First-principles data

r2SCAN+U predicts that Rb2ZnCo3F12 [P-1, #2] has a hole effective mass mh* at 19° from [100] of 10 m_0 and a mh* at 13° from [101] of 20 m_0.
r2SCAN+rVV10 predicts that Ag3Sc3TiTe8 [R-3m, #166] has a reflectance at a wavelength of 450 nm of 37 %, a reflectance at a wavelength of 550 nm of 34 %, a reflectance at a wavelength of 633 nm of 34 % and a reflectance at a wavelength of 650 nm of 34 %.
MACE-MPA-0 (machine-learned potential) gives Nb5Mo [P-3m1, #164] (remark: without LO-TO splitting) a maximum zone-center phonon frequency (no LO-TO splitting) of 225 1/cm.
r2SCAN+rVV10 gives CaLa2CoBi [P4/mmm, #123] a shear modulus of 33.2 GPa, a Young's modulus of elasticity of 81.7 GPa, a Poisson's coefficient ν of 0.23, a calculated density of 6.79 g/cm^3, a bulk modulus of elasticity of 50.6 GPa and an elastic anisotropy (universal index) of 0.04.
r2SCAN with HSE06 band edges gives the point defect V_{O} in dicalcium aluminate [Fmmm, #69] (frac. coords [0.25, 0.25, 0.25], Wyckoff symbol 8f) (remark: further charges may be stable) an emission FWHM at 300 K for hole capture in charge state +1 of 0.78 eV.
r2SCAN + SOC gives HfCo2Cu [P4/mmm] an orbital moment of Co for c-axis magnetisation of 0.030 Bohr magnetons and an orbital contribution to the Co magnetic moment with spins oriented along the a axis of 0.044 Bohr magnetons.
r2SCAN gives Ca2AgAu [Amm2] a 4d-projected electron count per Ag site in the occupied bands of 9.9, an Ag 4d-band center vs. EF (occupied states) of -5.24 eV, a 5d-projected electron count per Au site in the occupied bands of 9.9 and an Au 5d-band center vs. EF (occupied states) of -4.73 eV.
r2SCAN gives Ta5Ni [C2/m, #12] a shear modulus of 64.6 GPa, a Young's modulus of elasticity of 176 GPa, a Poisson's coefficient ν of 0.36, a calculated density of 15.8 g/cm^3, a bulk modulus of elasticity of 206 GPa and an elastic anisotropy (universal index) of 0.35.